Simulation summary

crystal  symmetry  method  remark  result
SrLaNSe  Pca21  PET-OMat-S (machine-learned potential)  -  cell volume 437.6 Å³; number of formula units Z 4
AuAgCs<sub>2</sub>Br<sub>6</sub>  I4/mmm  DFT-PBEsol  -  cell volume 652.5 Å³; number of atoms in the cell 20
3C-germanium carbide  -  GFN1-xTB (tight binding)  -  cell volume 99.36 Å³; number of formula units Z 4; volume per atom 12.42 Å³
chalcopyrite CuGaS2  I-42d  PET-OMat-S (machine-learned potential)  -  cell volume 305.7 Å³; number of atoms in the cell 16
Zn<sub>4</sub>CdTe<sub>4</sub>Se  Imm2  DFT-HSE06  -  cell volume 580.0 Å³; number of formula units Z 2
L10 iron palladium  -  DFT-PBEsol  -  cell volume 26.36 Å³; number of atoms in the cell 2; volume per atom 13.18 Å³
Sn2Te  P63/mmc  AM05  -  cell volume 178.2 Å³; number of formula units Z 2; volume per atom 29.70 Å³
aluminum monoxycarbide  R-3m  DFT-r2SCAN  -  cell volume (hexagonal axes) 237.0 Å³; number of formula units Z 6
Zn<sub>2</sub>CdMgO<sub>4</sub>  Pm  DFT (LDA)  -  cell volume 198.9 Å³; number of formula units Z 2
CoBiF<sub>6</sub>  P4<sub>2</sub>/mcm  r2SCAN+U  -  cell volume 203.4 Å³; number of atoms in the cell 16
C34H20  C2  r2SCAN+rVV10  -  cell volume 1167 Å³; number of atoms in the cell 108; volume per atom 10.81 Å³
CoKO<sub>2</sub>  P4/nmm  r2SCAN-L  not the ground state  cell volume 115.1 Å³; number of formula units Z 2